Simulation summary

Task: estimate the r2SCAN result for Ba3Sr (P63/mmc, hexagonal).
Answer: unit-cell volume 513.5 Å³, number of formula units Z 2 and volume per atom 64.19 Å³

Q: What does PBE give for A-Gd2O3?
A: The unit-cell volume is 72.34 Å³ and the number of atoms in the cell is 5.

Q: What does r2SCAN give for Ru2Ga2Ge (P-3m1, trigonal)?
A: The unit-cell volume (Z = 1) is 77.42 Å³.

Q: What does r2SCAN+rVV10 give for Sr2ZrTiO6 (P4/mmm, tetragonal)?
A: The unit-cell volume is 130.5 Å³ and the number of formula units Z is 1.

Task: estimate the PET-OMAD-S (machine-learned potential) result for Au2SiBi2 (P21/m, monoclinic).
Answer: unit-cell volume 240.6 Å³ and number of formula units Z 2

Task: estimate the r2SCAN+rVV10 result for SnC5ONH4SCl (P-1, triclinic).
Answer: unit-cell volume (Z = 2) 377.4 Å³ and volume per atom 13.48 Å³

Task: estimate the PET-MAD-S 1.6 (machine-learned potential) result for YGaAs2 (P-4m2, tetragonal).
Answer: unit-cell volume (Z = 1) 113.1 Å³ and volume per atom 28.29 Å³

Q: What does PBE give for CdNaO2 (P4/mmm, tetragonal)?
A: The unit-cell volume (4 atoms) is 51.62 Å³.

Q: What does r2SCAN give for LaPb3 (Pm-3m, cubic)?
A: The unit-cell volume (4 atoms) is 120.8 Å³.

Task: estimate the r2SCAN result for Y6PSe3S2 (C2/m, monoclinic).
Answer: unit-cell volume (24 atoms) 548.9 Å³

Q: What does r2SCAN give for Lu2SiO5 (P21/c, monoclinic)?
A: The unit-cell volume is 388.5 Å³ and the number of atoms in the cell is 32.

Task: estimate the PET-MAD-S 1.6 (machine-learned potential) result for Mg2Zn2Se3Te (P3m1).
Answer: unit-cell volume 208.6 Å³ and number of formula units Z 1

Q: What does PBEsol give for Cu2ZnSiS3Se (Cm, monoclinic)?
A: The unit-cell volume is 292.5 Å³, the number of formula units Z is 2 and the volume per atom is 18.28 Å³.

Task: estimate the r2SCAN result for WC-type TaAs.
Answer: unit-cell volume (Z = 1) 34.80 Å³

Q: What does r2SCAN give for Hg3Be4Te7 (C2, monoclinic)?
A: The unit-cell volume (28 atoms) is 764.7 Å³.

Task: estimate the r2SCAN result for Fe2CoCuN (P4/mmm, tetragonal).
Answer: unit-cell volume 53.55 Å³ and number of formula units Z 1